Formula & Symmetry & Case & Theory & Remark & Result & experiment \\
\hline
SiSeS & P21/c & - & r2SCAN+D4 & - & mass per unit volume 3.05 g/cm3; energy above the convex hull of competing phases 5 meV/atom & SiSeS (phase not stated): density 2.67 g/cm³ (orthorhombic, shock-synthesised, X-ray density) \\
MoWCu2Rh2 & Imm2 & - & r2SCAN & - & mass per unit volume 12.37 g/cm3; avg. NN distance r_NN 2.534 Å; unit-cell parameter a 4.691 Å; b lattice parameter 5.115 Å; unit-cell parameter c 6.855 Å; average of the 16 shortest interatomic distances from the Mo site 2.897 Å & - \\
Co3Pt2 & Fdd2, No. 43 & - & r2SCAN & - & mass per unit volume 14.5 g/cm3 & - \\
Cu6In5AlO12 & P-31m & - & r2SCAN+U & - & mass per unit volume 6.24 g/cm3; energy above the convex hull of competing phases 34 meV/atom & - \\
ZnBe13S15 & Cm & - & r2SCAN & - & mass per unit volume 2.56 g/cm3; cohesive energy of the solid 4.38 eV per atom & - \\
CaMg4Sn2 & R-3m & - & r2SCAN & - & mass per unit volume 3.60 g/cm3; energy above the convex hull of competing phases 97 meV/atom; cohesive energy of the solid 2.50 eV per atom; density of states at the Fermi level 0.27 per eV per atom & - \\
Rb2TiSe2S & P-1, No. 2 & - & r2SCAN+rVV10 & - & mass per unit volume 3.40 g/cm3; energy above the convex hull of competing phases 21 meV/atom; cohesive energy of the solid 4.00 eV per atom & - \\
InAs (indium monoarsenide) & - & - & r2SCAN+rVV10 & - & mass per unit volume 5.60 g/cm3; energy above the convex hull of competing phases -274 meV/atom; cohesive energy of the solid 3.21 eV per atom & density 5.7 g/cm³, cohesive energy 130 kcal/mol \\
SrMg2H6 & P4/mmm, No. 123 & - & r2SCAN & - & mass per unit volume 2.07 g/cm3; energy above the convex hull of competing phases 2 meV/atom; cohesive energy of the solid 2.55 eV per atom & - \\
CoxZn1−xTiO3 (x = 0.25) & R-3, No. 148 & randomly substituted solid solution & r2SCAN+U & - & mass per unit volume 5.13 g/cm3; excess volume relative to Vegard's law 0.0 % & - \\
Ba2Pd3AuSb4 & P-4m2, No. 115 & - & r2SCAN+rVV10 & - & mass per unit volume 8.63 g/cm3 & - \\
V2TaIr9 & P4/mmm, No. 123 & - & r2SCAN & - & mass per unit volume 19.67 g/cm3; avg. NN distance r_NN 2.694 Å; unit-cell parameter a 3.841 Å; unit-cell parameter c 11.52 Å; average of the 12 shortest interatomic distances from the Ta site 2.745 Å & - \\
PtAu3H & R3m, No. 160 & - & r2SCAN & - & mass per unit volume 17.97 g/cm3; energy above the convex hull of competing phases 56 meV/atom; density of states at the Fermi level 0.26 per eV per atom & - \\
amorphous Ge26Te49S25 & - & - & r2SCAN+rVV10 & a learned potential made the glass & dens. 4.62 g/cm3 & - \\
amorphous 74.4SiO2–11.1La2O3–14.4ZrO2 (mol%) & - & - & r2SCAN+rVV10 & a learned potential made the glass & mass density ρ_m 3.613 g/cm3; modulus of elasticity in tension 77.8 GPa; mean number of nearest neighbours around a cation 4.87; avg. bond length 1.965 Å; formation energy E_f -3.21 eV per atom & - \\
Sc2AsSe & I41/amd, No. 141 & - & r2SCAN & - & mass per unit volume 4.95 g/cm3; energy above the convex hull of competing phases 8 meV/atom; cohesive energy of the solid 5.12 eV per atom; density of states at the Fermi level 0.41 per eV per atom & - \\
Y2TiO5 & P21/c, No. 14 & - & r2SCAN & - & mass per unit volume 5.16 g/cm3; cohesive energy of the solid 7.08 eV per atom & - \\
amorphous Fe64Co18B10P8 & - & - & r2SCAN & a learned potential made the glass & dens. 7.49 g/cm3 & - \\
Sc6Rh8Ir8Si7 & Fm-3m & - & r2SCAN & - & mass per unit volume 10.90 g/cm3; cohesive energy of the solid 6.37 eV per atom; density of states at the Fermi level 0.484 per eV per atom & - \\
BaSrCdLaTe4 & Imma, No. 74 & Imma chemical order, 50% hetero-pairs & r2SCAN & - & mass per unit volume 5.620 g/cm3; avg. NN distance r_NN 3.240 Å; unit-cell parameter a 9.340 Å; b lattice parameter 9.390 Å; unit-cell parameter c 13.30 Å & - \\
LiZnP & F-43m & - & LAK & - & mass per unit volume 3.58 g/cm3; energy above the convex hull of competing phases -122 meV/atom & - \\
ZrTlAl2 & P4/mmm & - & r2SCAN & - & mass per unit volume 7.510 g/cm3; avg. NN distance r_NN 2.994 Å; unit-cell parameter a 4.315 Å; unit-cell parameter c 4.152 Å; average of the 12 shortest interatomic distances from the Tl site 3.013 Å & - \\
BaSrHgBi2 & Cmc21, No. 36 & - & r2SCAN & - & mass per unit volume 7.521 g/cm3; avg. NN distance r_NN 3.184 Å; unit-cell parameter a 4.956 Å; b lattice parameter 18.91 Å; unit-cell parameter c 7.947 Å; average distance d_avg from Hg to the 6 nearest atoms 3.196 Å & - \\
rhombohedral diantimony tritelluride & - & - & r2SCAN+D4 & - & mass per unit volume 6.28 g/cm3; energy above the convex hull of competing phases -36 meV/atom & density 6.5 g/cm³ (300 K) \\
Sr2MnPt4Sn3 & P-4m2, No. 115 & - & r2SCAN & - & mass per unit volume 10 g/cm3 & - \\
Rb3K2CuAsP & R3m & - & HSE06 & - & mass per unit volume 3.230 g/cm3; avg. NN distance r_NN 3.016 Å; unit-cell parameter a 5.815 Å; unit-cell parameter c 26.55 Å; mean P NN distance 2.231 Å; mean As NN distance 2.364 Å & - \\
LiMn3O6 & C2/m, No. 12 & - & r2SCAN & - & mass per unit volume 4.176 g/cm3; avg. NN distance r_NN 1.912 Å; unit-cell parameter a 5.142 Å; b lattice parameter 8.508 Å; unit-cell parameter c 5.192 Å; lattice angle β of the conventional cell 110.4 deg & - \\
FeScRuO5 & P21/c, No. 14 & - & r2SCAN+U & - & mass per unit volume 5.69 g/cm3; energy above the convex hull of competing phases 50 meV/atom & - \\
Ni2GaAlS5 & P63mc, No. 186 & - & r2SCAN+rVV10 & - & mass per unit volume 3.82 g/cm3; energy above the convex hull of competing phases 7 meV/atom; cohesive energy of the solid 4.36 eV per atom & - \\
amorphous Al74Si26 oxynitride with 11% N & - & - & r2SCAN+rVV10 & a learned potential made the glass & dens. 3.00 g/cm3 & - \\
Ag3SbTe4 & I-42m & - & r2SCAN+rVV10 & - & mass per unit volume 6.10 g/cm3; energy above the convex hull of competing phases 81 meV/atom; cohesive energy of the solid 2.80 eV per atom; density of states at the Fermi level 0.12 per eV per atom & - \\
Sc2GeTe4 & P2/m, No. 10 & - & r2SCAN+rVV10 & - & mass per unit volume 5.49 g/cm3; cohesive energy of the solid 4.20 eV per atom & - \\